At the r²SCAN+rVV10 level, ordered Mg₀.₅Zn₀.₅Te in #115 shows a vibrational free energy (50 K) of 26 meV/atom, a vibrational free energy (100 K) of 20 meV/atom, a vibrational free energy (200 K) of -5 meV/atom, a vibrational free energy (298 K) of -41 meV/atom, a vibrational free energy (600 K) of -194 meV/atom and a vibrational free energy (1000 K) of -456 meV/atom.
According to DFT (r2SCAN), CaNi₂GeP in #107 has a states at the Fermi level of 0.58 per eV per atom.
According to DFT (r2SCAN), La2RuOsP2O2 in P-4m2 has a mean Bader basin volume (La) of 19.3 Å³, a mean Bader basin volume (Ru) of 16.9 Å³, a mean Bader basin volume (Os) of 19.1 Å³, a mean Bader basin volume (P) of 19.2 Å³ and a mean Bader basin volume (O) of 13.3 Å³.
According to DFT (r2SCAN), Y2Mn3FeGe4 in P-4m2 has a log moment slope with log volume of 0.73 and a hydrostatic bulk modulus of 90.5 GPa.
According to DFT (r2SCAN), SrCaPd₂Zn₂ in #164 has an interband ε2 (3 eV) of 6.8 and an interband ε2 (5 eV) of 3.0.
At the DFT (r2SCAN) level, Y2FeAu in P4/mmm (-1.5% biaxial strain in the (001) plane) shows a calculated band gap of 0.00 eV.
According to G0W0@r²SCAN, hexagonal dinickel silicide has a lifetime of electrons at 2 eV by G0W0 of 8.5 fs, an inelastic mean free path of electrons at 2 eV by G0W0 of 5.7 nm, an inelastic mean free path of electrons at 5 eV by G0W0 of 2.2 nm, a lifetime of holes at 2 eV by G0W0 of 3.7 fs and an inelastic mean free path of holes at 2 eV by G0W0 of 0.5 nm.
At the DFT (r2SCAN) level, Ti5Nb5Mo2 in C2/m shows a field gradient Vzz (Mo) of -3.89 ×10²¹ V/m², a field gradient's asymmetry (Mo) of 0.91, a quadrupole coupling size (Mo) of 2.07 MHz and a highest NQR line (Mo) of 0.555 MHz.
According to r²SCAN+rVV10, Tl2InPaS4 in P2/m has an energy above hull of 81 meV/atom, a cohesive energy of 4.32 eV/atom, a density of 6.66 g/cm³ and a formation energy with spin-orbit coupling of -0.972 eV/atom.
At the DFT (r2SCAN) level, Zr₂PdZn₁₆ in #160 shows an elastic constant (C11) of 207 GPa, an elastic constant (C12) of 77.2 GPa, an elastic constant (C13) of 67.2 GPa, an elastic constant (C33) of 207 GPa, an elastic constant (C44) of 60.7 GPa and an elastic constant (C14) of -2.8 GPa.
According to r²SCAN+rVV10, ordered Ta₀.₅Nb₀.₅Se₂ in #187 has a formation energy of -0.97 eV per atom.
According to DFT (r2SCAN), Y₂Pd₃AgGa₄ in #115 has a shear modulus of 18.8 GPa, a Young's modulus of 53.4 GPa, a Poisson ratio of 0.42, a density of 7.87 g/cm³, a hydrostatic bulk modulus of 111 GPa and a universal anisotropy index of 7.3.
According to DFT (r2SCAN), Ti₂VMoC₄ in #194 has a density of 6.17 g/cm³, an energy above competing phases of 28 meV/atom, a cohesive energy of 6.96 eV/atom and a states at Fermi level of 0.33 per eV per atom.
At the DFT (r2SCAN) level, cubic Laves phase HfW₂ shows an adsorption energy of H2O by r2SCAN of -1.12 eV, an adsorption energy of NH3 by r2SCAN of -1.56 eV and an adsorption energy of H2O less that of NH3 by r2SCAN of 0.438 eV.
At the DFT (r2SCAN) level, Nb8Pd in I4/mmm (remark: metallic, and in good metals electrons carry most of the heat) shows a bulk over shear modulus of 3.62, a longitudinal sound speed of 5.32 km/s, a transverse sound speed of 2.39 km/s, a mean sound speed of 2.70 km/s, a Debye temperature of 308 K and a minimum lattice thermal conductivity of 0.83 W/(m K).
According to DFT (r2SCAN), rock-salt TiC in Fm-3m has a mean linear thermal expansion (100 K) of 1.4 ppm/K, a mean linear thermal expansion (200 K) of 4.2 ppm/K, a mean linear thermal expansion (300 K) of 5.9 ppm/K, a mean linear thermal expansion (400 K) of 6.8 ppm/K, a mean linear thermal expansion (500 K) of 7.3 ppm/K and a mean linear thermal expansion (700 K) of 7.8 ppm/K. Measurements on it find a linear thermal expansion coefficient of 7.4 10⁻⁶/K (mean value).
According to hybrid DFT (HSE06), LiInVCl₆ in #163 has a calculated band gap of 2.93 eV.
At the DFT (r2SCAN) level, Pd2Pt4Sn in P1 shows a resistivity times mean free path along worst axis of 21.7 ×10⁻¹⁶ Ω m².
At the DFT (r2SCAN) level, YSc₅Rh₄ in #123 shows a formation energy of -0.82 eV per atom.
According to r²SCAN+rVV10 shifted to the HSE06 gap, Na₂Sr₃Br₈ in #12 has a refractive index at long wavelengths of 1.69, an electronic permittivity of 2.86, a refractive index at 589 nm of 1.72, a birefringence at long wavelengths of 0.012, a birefringence at 589 nm of 0.013 and a Abbe number of 35.
According to DFT (r2SCAN), La2RuSn2 in C2/m has a states at Fermi level with spin-orbit coupling of 0.77 per eV per atom.
According to DFT (r2SCAN), Ti₃Ni₄Zn in #166 has a plasma energy of 3.2 eV, a root mean square Fermi speed of 0.26 ×10⁶ m/s, a states of both spins at Fermi level of 0.78 per eV per atom, an electron phonon coupling lambda of 0.87, a transport electron phonon coupling of 0.89 and a phonon energy below which half of the transport coupling lies of 10 meV.
At the DFT (r2SCAN) level, a random alloy of Sc0.75Bi0.25VO4 in I41/amd shows a volume of 12.4 Å³ per atom.
At the r²SCAN+rVV10 level, LiGdF4 in I41/a shows a volume of 12.2 Å³ per atom.